Calculated properties

r2SCAN meta-GGA run on C₂La₄N₅ [C2/m, No. 12] finished: electrons per atom (filled shells, N 2p) = 3.8, band centre from the Fermi level (filled shells, N 2p) = -4.20 eV
r2SCAN meta-GGA run on Fe3NiRh4 [Pmmm] finished: electrons per atom (filled shells, Fe 3d) = 6.4, band centre from the Fermi level (filled shells, Fe 3d) = -3.97 eV, electrons per atom (filled shells, Ni 3d) = 8.7, band centre from the Fermi level (filled shells, Ni 3d) = -2.09 eV, electrons per atom (filled shells, Rh 4d) = 8.4, band centre from the Fermi level (filled shells, Rh 4d) = -3.09 eV
r2SCAN+rVV10 run on S₃Sr₂Yb [P3̄m1, No. 164] finished: electrons per atom (filled shells, Yb 5d) = 1.6, electrons per atom (filled shells, Yb 4f) = 13.8, band centre from the Fermi level (filled shells, Yb 4f) = -0.14 eV, electrons per atom (filled shells, S 3p) = 5.1, band centre from the Fermi level (filled shells, S 3p) = -4.07 eV
r2SCAN meta-GGA run on Cs₂F₆Os [P3̄m1, No. 164] finished: electrons per atom (filled shells, Cs 5p) = 6.0, band centre from the valence band top (filled shells, Cs 5p) = -8.04 eV, electrons per atom (filled shells, Os 5d) = 5.4, band centre from the valence band top (filled shells, Os 5d) = -3.97 eV, electrons per atom (filled shells, F 2p) = 5.6, band centre from the valence band top (filled shells, F 2p) = -5.52 eV
r2SCAN+rVV10 run on PtSbSr [P6̄m2, No. 187] finished: electrons per atom (filled shells, Pt 5d) = 9.3, band centre from the Fermi level (filled shells, Pt 5d) = -2.91 eV, electrons per atom (filled shells, Sb 5s) = 1.7, band centre from the Fermi level (filled shells, Sb 5s) = -9.60 eV, electrons per atom (filled shells, Sb 5p) = 4.0, band centre from the Fermi level (filled shells, Sb 5p) = -2.80 eV
r2SCAN meta-GGA run on Au₂GdO₄ [C2/c, No. 15] finished: electrons per atom (filled shells, O 2p) = 4.9, band centre from the valence band top (filled shells, O 2p) = -4.18 eV
r2SCAN meta-GGA run on Be2Sn2As3P [C2] finished: electrons per atom (filled shells, Sn 5s) = 1.3, band centre from the valence band top (filled shells, Sn 5s) = -7.90 eV, electrons per atom (filled shells, Sn 5p) = 2.2, electrons per atom (filled shells, As 4s) = 1.4, band centre from the valence band top (filled shells, As 4s) = -11.00 eV, electrons per atom (filled shells, As 4p) = 3.6
r2SCAN+U run on Rb2MnSbF6 [I4/mmm] finished: electrons per atom (filled shells, Rb 4p) = 6.0, band centre from the valence band top (filled shells, Rb 4p) = -11.30 eV, electrons per atom (filled shells, Mn 3d) = 5.1, band centre from the valence band top (filled shells, Mn 3d) = -2.73 eV, electrons per atom (filled shells, Sb 5s) = 1.8, band centre from the valence band top (filled shells, Sb 5s) = -7.47 eV
r2SCAN meta-GGA run on Lu3Ir2Hg [P4/mmm] finished: electrons per atom (filled shells, Lu 5d) = 2.3, band centre from the Fermi level (filled shells, Lu 5d) = -2.98 eV, electrons per atom (filled shells, Lu 4f) = 14, band centre from the Fermi level (filled shells, Lu 4f) = -4.86 eV, electrons per atom (filled shells, Ir 5d) = 8.0, band centre from the Fermi level (filled shells, Ir 5d) = -2.92 eV
r2SCAN meta-GGA run on ordered ScSb₀.₇₅P₀.₂₅ [Cmmm, No. 65] finished: electrons per atom (filled shells, P 3p) = 4.2, band centre from the Fermi level (filled shells, P 3p) = -2.87 eV
r2SCAN+rVV10 run on solid ethanol (C₂H₆O) [Pc, No. 7] finished: electrons per atom (filled shells, C 2p) = 3.1, band centre from the valence band top (filled shells, C 2p) = -3.97 eV, electrons per atom (filled shells, H 1s) = 0.7, band centre from the valence band top (filled shells, H 1s) = -4.38 eV, electrons per atom (filled shells, O 2p) = 4.8, band centre from the valence band top (filled shells, O 2p) = -3.08 eV
r2SCAN meta-GGA run on Ho3Ag3Ga8 [Immm] finished: electrons per atom (filled shells, Ga 4p) = 2.3, band centre from the Fermi level (filled shells, Ga 4p) = -3.85 eV
r2SCAN+U run on Ba₅Mo₂O₁₀ [Cc, No. 9] finished: electrons per atom (filled shells, Ba 5p) = 5.8, band centre from the valence band top (filled shells, Ba 5p) = -12.25 eV, electrons per atom (filled shells, Mo 4d) = 3.5, band centre from the valence band top (filled shells, Mo 4d) = -4.91 eV, electrons per atom (filled shells, O 2p) = 5.0, band centre from the valence band top (filled shells, O 2p) = -3.31 eV
r2SCAN meta-GGA run on MgRhZn [Imma, No. 74] finished: electrons per atom (filled shells, Rh 4d) = 8.9, band centre from the Fermi level (filled shells, Rh 4d) = -2.06 eV, electrons per atom (filled shells, Zn 3d) = 10, band centre from the Fermi level (filled shells, Zn 3d) = -7.30 eV
r2SCAN meta-GGA run on I₆InO₁₈Rb₃ [P1̄, No. 2] finished: electrons per atom (filled shells, Rb 4p) = 6.0, band centre from the valence band top (filled shells, Rb 4p) = -8.57 eV, electrons per atom (filled shells, In 5s) = 0.5, band centre from the valence band top (filled shells, In 5s) = -5.75 eV, electrons per atom (filled shells, In 5p) = 0.8, band centre from the valence band top (filled shells, In 5p) = -4.22 eV
r2SCAN meta-GGA run on AlLa₂Si₂ [P4/mbm, No. 127] finished: electrons per atom (filled shells, La 5d) = 2.3, band centre from the Fermi level (filled shells, La 5d) = -2.33 eV, electrons per atom (filled shells, La 4f) = 0.2, band centre from the Fermi level (filled shells, La 4f) = -1.77 eV, electrons per atom (filled shells, Al 3p) = 1.9, band centre from the Fermi level (filled shells, Al 3p) = -2.73 eV
r2SCAN+rVV10 run on O₆Se₂Te [R3, No. 146] finished: electrons per atom (filled shells, O 2p) = 4.7, band centre from the valence band top (filled shells, O 2p) = -4.14 eV
r2SCAN+rVV10 run on Ba₂Li₃S₆U [C2/m, No. 12] finished: electrons per atom (filled shells, Ba 5p) = 6.0, band centre from the valence band top (filled shells, Ba 5p) = -12.37 eV, electrons per atom (filled shells, U 6d) = 2.8, electrons per atom (filled shells, U 5f) = 2.8, band centre from the valence band top (filled shells, U 5f) = -0.86 eV, electrons per atom (filled shells, S 3p) = 5.0
r2SCAN meta-GGA run on Cu₂InSc₃ [P4/mmm, No. 123] finished: electrons per atom (filled shells, In 5p) = 2.6, band centre from the Fermi level (filled shells, In 5p) = -2.60 eV
r2SCAN meta-GGA run on Au₆MgZn₆ [P6/mmm, No. 191] finished: electrons per atom (filled shells, Au 5d) = 9.8, band centre from the Fermi level (filled shells, Au 5d) = -4.81 eV, electrons per atom (filled shells, Zn 3d) = 10, band centre from the Fermi level (filled shells, Zn 3d) = -7.85 eV
r2SCAN+rVV10 run on Br₆K₂LiSc [Fm3̄m, No. 225] finished: electrons per atom (filled shells, K 3p) = 6.0, band centre from the valence band top (filled shells, K 3p) = -12.52 eV, electrons per atom (filled shells, Sc 3d) = 1.6, electrons per atom (filled shells, Br 4p) = 5.6, band centre from the valence band top (filled shells, Br 4p) = -1.54 eV
r2SCAN meta-GGA run on YSc2PtGa3Ge2 [Amm2] finished: electrons per atom (filled shells, Ge 4p) = 3.0, band centre from the Fermi level (filled shells, Ge 4p) = -3.45 eV
r2SCAN meta-GGA run on Ge₂ThZn [I4/mmm, No. 139] finished: electrons per atom (filled shells, Ge 4s) = 1.4, band centre from the Fermi level (filled shells, Ge 4s) = -8.37 eV, electrons per atom (filled shells, Ge 4p) = 3.0, band centre from the Fermi level (filled shells, Ge 4p) = -2.58 eV
r2SCAN meta-GGA run on Pd₂ScY₃ [Immm, No. 71] finished: electrons per atom (filled shells, Y 4d) = 2.0, band centre from the Fermi level (filled shells, Y 4d) = -1.61 eV, electrons per atom (filled shells, Sc 3d) = 1.7, band centre from the Fermi level (filled shells, Sc 3d) = -1.68 eV, electrons per atom (filled shells, Pd 4d) = 9.3, band centre from the Fermi level (filled shells, Pd 4d) = -3.55 eV